{"compound": "Mg2TiS4", "space_group": "Imma", "method": "TASK", "theoretical direct–fundamental bandgap difference (TASK) [eV]": 0.00}
{"compound": "Li2In2SiS6", "space_group": "Cc", "method": "TASK", "theoretical direct–fundamental bandgap difference (TASK) [eV]": 0.00}
{"compound": "In4Se3S", "space_group": "P63mc", "method": "TASK", "theoretical direct–fundamental bandgap difference (TASK) [eV]": 0.00}
{"compound": "ZrNH", "space_group": "F-43m", "method": "TASK", "theoretical direct–fundamental bandgap difference (TASK) [eV]": 0.18}